## germania (GeO$_2$) in P6$_3$/mmc, hexagonal
PET-OMat-S (machine-learned potential) results
unit cell volume: 254.8 Å³
number of atoms in the cell: 12

## SnAl$_2$Pd$_9$ in P$\bar{3}$m1, trigonal
HSE06 results
unit cell volume: 180.4 Å³
number of formula units Z: 1
volume per atom: 15.04 Å³

## beta-diantimony tetroxide in C2/c, monoclinic
GGA-PBEsol results
unit cell volume (24 atoms): 306.2 Å³

## VCu$_2$LiSe$_3$S in Cm, monoclinic
r²SCAN results
unit cell volume (16 atoms): 370.6 Å³

## MnFe4CoRh2 in P4mm
r²SCAN results
unit cell volume (8 atoms): 101.8 Å³

## Ba$_2$RbCl$_5$ in Immm, orthorhombic
r2SCAN+rVV10 results
unit cell volume: 542.6 Å³
number of formula units Z: 2
volume per atom: 33.91 Å³

## NbBiBa$_2$O$_6$ in C2/m, monoclinic
MACE-MPA-0 (machine-learned potential) results
unit cell volume (Z = 2): 328.4 Å³

## MgTiPd2 in Cmmm
PET-MAD-S 1.6 (machine-learned potential) results
unit cell volume: 255.2 Å³
number of formula units Z: 4

## Zn6SSe5 in P3m1
GGA-PBE results
unit cell volume: 276.7 Å³
number of formula units Z: 1

## Hg4S3Te in Pmn21
GGA-PBEsol results
unit cell volume (16 atoms): 441.8 Å³
volume per atom: 27.61 Å³

## Sn$_2$Pb$_2$SeTe$_3$ in Cmmm, orthorhombic
r2SCAN+rVV10 results
unit cell volume: 507.6 Å³
number of formula units Z: 2

## SnGe3Se4 in Pm
SevenNet-l3i5 (machine-learned potential) results
unit cell volume: 203.3 Å³
number of formula units Z: 1
volume per atom: 25.42 Å³

## cesium platinum iodide (Cs$_2$PtI$_6$) in Fm$\bar{3}$m, cubic
MACE-MPA-0+D3(BJ) (machine-learned potential) results
unit cell volume: 1500 Å³
number of formula units Z: 4

## Pd$_5$Si$_2$F$_2$ in P2$_1$, monoclinic
r²SCAN results
unit cell volume: 1155 Å³
number of formula units Z: 8

## orthorhombic calcium hafnate in Pnma, orthorhombic
r²SCAN results
unit cell volume: 253.8 Å³
number of atoms in the cell: 20

## Hf$_3$SiO$_8$ in Cmmm, orthorhombic
GGA-PBEsol results
remark: doubtful
unit cell volume (Z = 2): 267.4 Å³
volume per atom: 11.14 Å³